We ran r²SCAN on BaPdAg2In (space group Imm2, orthorhombic) and found that its orbital-resolved DOS at EF for Ba 5d (eV⁻¹ per Ba atom) is 0.59, its orbital-resolved DOS at EF for Pd 4d (eV⁻¹ per Pd atom) is 0.21, its orbital-resolved DOS at EF for Ag 4d (eV⁻¹ per Ag atom) is 0.046, its orbital-resolved DOS at EF for In 5s (eV⁻¹ per In atom) is 0.077 and its orbital-resolved DOS at EF for In 5p (eV⁻¹ per In atom) is 0.81.

When PbGeO3 (space group R-3, rhombohedral) is calculated with r2SCAN+rVV10, the max. principal κL (300 K, BTE, r2SCAN) is 15.93 W/mK.

When TaRu5 (space group P-62m, hexagonal) is calculated with r²SCAN, the N(EF) is 1.07 per eV per atom.

We ran r2SCAN+rVV10 on C12H16O7 (space group P-1, triclinic) and found that its me* at 10° from [1−10] is 5.6 m0 and its me* at 15° from [110] is 20 m0.